Computed values

crystal; space group; functional; remark; result
CsTa3O6(SeO3)2; P-3m1; DFT-r2SCAN; -; "energy above hull 0.0 meV/atom; cohesive energy 5.86 eV/atom; density 5.99 g/cm³; formation energy with spin-orbit coupling -2.317 eV/atom"
La5Np2S12; C2/m; r²SCAN+rVV10; -; "energy above hull 143 meV/atom; cohesive energy 5.75 eV/atom; density 4.95 g/cm³; formation energy with spin-orbit coupling -2.182 eV/atom"
Cs2KPuI6; Fm-3m; r²SCAN+rVV10; -; "energy above hull 51 meV/atom; cohesive energy 3.10 eV/atom; density 4.30 g/cm³"
Cs3HgMn2Cl9; R-3m; r²SCAN+U+rVV10; -; "energy above hull 9 meV/atom; density 4.05 g/cm³; formation energy with spin-orbit coupling -1.788 eV/atom"
Ag2TcBr6; R-3; r²SCAN+rVV10; -; "energy above hull 0.0 meV/atom; cohesive energy 2.95 eV/atom; density 5.49 g/cm³"
Ca5Sn2Sb6; Pbam; r²SCAN+rVV10; -; "energy above hull 0.0 meV/atom; cohesive energy 3.53 eV/atom; density 4.90 g/cm³; formation energy with spin-orbit coupling -0.853 eV/atom"
K2CaCu6O2(AsO4)4; C2; r²SCAN+U; -; "energy above hull 0.0 meV/atom; density 4.30 g/cm³"
Rh3InSnS2; R-3m; DFT-r2SCAN; -; "energy above hull 0.0 meV/atom; cohesive energy 4.61 eV/atom; density 8.09 g/cm³; formation energy with spin-orbit coupling -0.624 eV/atom"
Fr2As2P; Fmmm; r²SCAN+rVV10; -; "energy above hull 20 meV/atom; density 5.27 g/cm³; formation energy with spin-orbit coupling -0.530 eV/atom"
C44H32; P-1; r²SCAN+rVV10; -; "energy above hull 236 meV/atom; cohesive energy 5.35 eV/atom; density 1.32 g/cm³"
Cs10Po4S; I4/m; r²SCAN+rVV10; -; "energy above hull 34 meV/atom; cohesive energy 2.51 eV/atom; density 4.23 g/cm³; formation energy with spin-orbit coupling -1.083 eV/atom"
MgTcBr6; P-31m; r²SCAN+rVV10; -; "energy above hull 25 meV/atom; cohesive energy 3.14 eV/atom; density 4.26 g/cm³"
GdAsTe; Pnma; r²SCAN+rVV10; -; "energy above hull 0.0 meV/atom; cohesive energy 4.67 eV/atom; density 7.79 g/cm³; formation energy with spin-orbit coupling -1.378 eV/atom"
Ba3Al4O9; P-1; DFT-r2SCAN; -; "energy above hull 0.0 meV/atom; cohesive energy 6.15 eV/atom; density 4.34 g/cm³"
UOCl4; I4/m; r²SCAN+rVV10; -; "energy above hull 25 meV/atom; cohesive energy 4.46 eV/atom; density 4.17 g/cm³; formation energy with spin-orbit coupling -2.149 eV/atom"
CuFeBr4; C2221; r²SCAN+U+rVV10; -; "energy above hull 87 meV/atom; density 4.29 g/cm³"
CsYTiSe4; P21/m; r²SCAN+rVV10; -; "energy above hull 42 meV/atom; cohesive energy 4.66 eV/atom; density 4.46 g/cm³"
Na2HgPtI6; P1; r²SCAN+rVV10; -; "energy above hull 74 meV/atom; cohesive energy 2.45 eV/atom; density 5.54 g/cm³; formation energy with spin-orbit coupling -0.648 eV/atom"
SrBiSe3; C2/m; r²SCAN+rVV10; -; "energy above hull 142 meV/atom; cohesive energy 3.57 eV/atom; density 5.53 g/cm³; formation energy with spin-orbit coupling -1.000 eV/atom"
MgV5O10; P1; r²SCAN+U; -; "energy above hull 68 meV/atom; density 4.17 g/cm³"
C9H20Cl2N2O5Pt; P-1; r²SCAN+rVV10; -; "energy above hull 196 meV/atom; cohesive energy 4.26 eV/atom; density 2.34 g/cm³; formation energy with spin-orbit coupling -0.449 eV/atom"
RbLiRhCl6; C2; r²SCAN+rVV10; -; "energy above hull 78 meV/atom; cohesive energy 3.17 eV/atom; density 2.84 g/cm³"
Li2SrCaCl6; R3; r²SCAN+rVV10; -; "energy above hull 42 meV/atom; cohesive energy 4.06 eV/atom; density 2.50 g/cm³"
KTlGeTe3; P-1; r²SCAN+rVV10; -; "energy above hull 23 meV/atom; cohesive energy 2.95 eV/atom; density 5.47 g/cm³; formation energy with spin-orbit coupling -0.459 eV/atom"
B2AsP; I-42d; DFT-r2SCAN; -; "energy above hull 17 meV/atom; cohesive energy 4.95 eV/atom; density 4.19 g/cm³"
C12H8N2O4Zn; Fdd2; r²SCAN+rVV10; -; "energy above hull 208 meV/atom; cohesive energy 5.29 eV/atom; density 1.87 g/cm³"
Cs3DyY2Se6; C2/m; r²SCAN+rVV10; 4f levels left out; "energy above hull 1 meV/atom; density 5.26 g/cm³"
Cs3CePu2Se6; C2/m; r²SCAN+rVV10; -; "energy above hull 2 meV/atom; cohesive energy 4.42 eV/atom; density 6.08 g/cm³"
CsLaHgS3; Cmcm; r²SCAN+rVV10; -; "energy above hull 4 meV/atom; cohesive energy 4.06 eV/atom; density 5.21 g/cm³; formation energy with spin-orbit coupling -1.572 eV/atom"
LiTbSe2; R-3m; DFT-r2SCAN; 4f levels left out; "energy above hull 0.0 meV/atom; density 5.76 g/cm³"
Ba5As2OSe; Cmc21; r²SCAN+rVV10; -; "energy above hull 46 meV/atom; cohesive energy 4.43 eV/atom; density 5.15 g/cm³"
K2BaS12O12; P2/c; DFT-r2SCAN; -; "energy above hull 47 meV/atom; cohesive energy 4.01 eV/atom; density 2.40 g/cm³"